DFT results

Formula; Symmetry; Theory; Result; lab value
Ba₃Au₄In₄; Immm; DFT-r2SCAN; "E_above_hull 13 meV/atom; cohesion energy 3.36 eV/atom; DOS at the Fermi level 0.39 per eV per atom; bare electronic specific heat coefficient γ 10.1 mJ/(mol K²); mass density 9.14 g/cm^3; ΔH_f (incl. SOC) -0.696 eV/atom"; -
Sc₆O₅N; C2/m; DFT-r2SCAN; "E_above_hull 46 meV/atom; cohesion energy 6.62 eV/atom; DOS at the Fermi level 0.33 per eV per atom; bare electronic specific heat coefficient γ 9.4 mJ/(mol K²); mass density 4.55 g/cm^3"; -
Pt₆Si₅; P2₁/m; DFT-r2SCAN; "E_above_hull 0.0 meV/atom; cohesion energy 5.93 eV/atom; DOS at the Fermi level 0.12 per eV per atom; bare electronic specific heat coefficient γ 3.1 mJ/(mol K²); mass density 12.94 g/cm^3; ΔH_f (incl. SOC) -0.685 eV/atom"; density = 13.373 g/cm³ (X-ray)
NaMn₃I₈; R3̄m; r²SCAN+U+rVV10; "E_above_hull 54 meV/atom; DOS at the Fermi level 0.70 per eV per atom; bare electronic specific heat coefficient γ 19.8 mJ/(mol K²); mass density 4.90 g/cm^3; ΔH_f (incl. SOC) -0.819 eV/atom"; -
Y₂IrPdIn₄; Amm2; DFT-r2SCAN; "E_above_hull 7 meV/atom; cohesion energy 4.35 eV/atom; DOS at the Fermi level 0.52 per eV per atom; bare electronic specific heat coefficient γ 9.76 mJ/(mol K²); mass density 8.87 g/cm^3; ΔH_f (incl. SOC) -0.714 eV/atom"; -
MgTiPd₄Zn₂; P4/mmm; DFT-r2SCAN; "E_above_hull 22 meV/atom; cohesion energy 3.85 eV/atom; DOS at the Fermi level 0.51 per eV per atom; bare electronic specific heat coefficient γ 9.68 mJ/(mol K²); mass density 8.88 g/cm^3"; -
Ce₂UPu₃P₆; C2/m; DFT-r2SCAN; "E_above_hull 0.0 meV/atom; cohesion energy 5.19 eV/atom; DOS at the Fermi level 0.99 per eV per atom; bare electronic specific heat coefficient γ 28.0 mJ/(mol K²); mass density 8.25 g/cm^3; ΔH_f (incl. SOC) -1.574 eV/atom"; -
CuAg₂Zn; Imm2; DFT-r2SCAN; "E_above_hull 77 meV/atom; cohesion energy 2.75 eV/atom; DOS at the Fermi level 0.25 per eV per atom; bare electronic specific heat coefficient γ 2.40 mJ/(mol K²); mass density 9.60 g/cm^3"; -